Calculations on monoclinic C8H18N2O9 (space group P2/c, monoclinic) with r²SCAN+rVV10 yield an energy offset between the first and second valence bands of 0.00 eV.